First-principles data

Al$_{2}$MgS$_{2}$Se$_{2}$ (R-3m) | r2SCAN+rVV10 | net magnetic moment 0.00 μB per formula unit
Li2H (R-3m) | r2SCAN+D3 | net magnetic moment 0.00 μB per formula unit